Calculated properties

hybrid DFT (HSE06) predicts that scandium substituting for hafnium neighboring tungsten substituting for hafnium in monoclinic HfO₂ has a transition level above valence band (+2/+1) of 0.15 eV, a transition level below conduction band (+2/+1) of 5.53 eV, a transition level above valence band (+1/0) of 3.04 eV, a transition level below conduction band (+1/0) of 2.65 eV, a transition level above valence band (0/-1) of 3.72 eV and a transition level below conduction band (0/-1) of 1.97 eV.